compound  symmetry  theory  remark  result
Cd4HgSTe4  R3m  LDA  -  volume of the unit cell (hexagonal axes) 951.0 Å³; number of formula units Z 3
Ca5(PO4)3F  P63/m  revPBE+D3  -  conventional cell volume 527.1 Å³; number of atoms in the cell 42
monoclinic Ta6WSi7  C2/m, No. 12  MACE-MPA-0 (machine-learned potential)  -  unit cell volume 440.8 Å³; number of atoms in the cell 28; volume per atom 15.74 Å³
Sr7CaP4  R3m  HSE06+D3(BJ)  -  unit-cell volume (hexagonal axes) 1399 Å³; number of formula units Z 3
rhombohedral Hf2PSe2  R-3m, No. 166  BEEF-vdW  -  cell volume (hexagonal axes) 348.6 Å³; number of atoms in the cell 15
Mn3Al4  I4/mmm  PBEsol  -  cell volume V (14 atoms) 174.1 Å³
hexagonal close-packed thulium  -  r2SCAN  -  cell volume (2 atoms) 61.24 Å³
LaCoGa6  P4/mmm  r2SCAN  -  unit cell volume (8 atoms) 143.2 Å³
cubic Si3Ge5  P-43m, No. 215  MACE-MPA-0 (machine-learned potential)  -  cell volume V 176.4 Å³; number of formula units Z 1; volume per atom 22.04 Å³
monoclinic BiNiO3 (bismuth nickelate)  P21/c, No. 14  r2SCAN  -  unit cell volume (20 atoms) 224.8 Å³
tetragonal GeC (germanium carbide)  P42/mnm, No. 136  HSE06  -  conventional cell volume 99.59 Å³; number of formula units Z 4; volume per atom 12.45 Å³
tetragonal ZrVAl2  P4/mmm, No. 123  r2SCAN+SOC  -  volume of the unit cell (Z = 1) 66.35 Å³
HfTa2NbN4  P2/m  PBEsol  -  cell volume V (8 atoms) 85.67 Å³
tetragonal Hf2Zr4AgAu  P4/mmm, No. 123  r2SCAN  -  unit-cell volume (8 atoms) 170.2 Å³; volume per atom 21.27 Å³
orthorhombic SnSSe  I212121, No. 24  LDA  doubtful: it relaxed to a cell whose proportions differ from the given one's by over 8%  cell volume 321.4 Å³; number of formula units Z 4; volume per atom 26.79 Å³
YbBr2  Pnnm  r2SCAN+rVV10  -  unit cell volume (Z = 2) 190.4 Å³; volume per atom 31.73 Å³
tetragonal AgAlSe2 (silver aluminum selenide)  P42/m, No. 84  MACE-MPA-0 (machine-learned potential)  -  cell volume (Z = 2) 256.5 Å³
CdHgTe2  P-4m2  PBE  -  conventional cell volume 146.4 Å³; number of formula units Z 1
InI  Cmcm  rev-vdW-DF2  -  unit cell volume (Z = 4) 296.2 Å³
rhombohedral Cs5AuBi2  R-3m, No. 166  r2SCAN+rVV10  -  cell volume (hexagonal axes) 1104 Å³; number of atoms in the cell 24
monoclinic Lu2Sc4WN8  C2/m, No. 12  LDA  -  volume of the conventional unit cell (Z = 2) 355.5 Å³; volume per atom 11.85 Å³
monoclinic Ca2LaScCu2Se6  Pm, No. 6  HSE06  -  volume of the conventional unit cell (12 atoms) 290.2 Å³
LaLu2In  P4/mmm  LDA  -  unit-cell volume 105.3 Å³; number of formula units Z 1
tetragonal Y2Si  P4/nmm, No. 129  r2SCAN  -  volume of the conventional unit cell (6 atoms) 152.5 Å³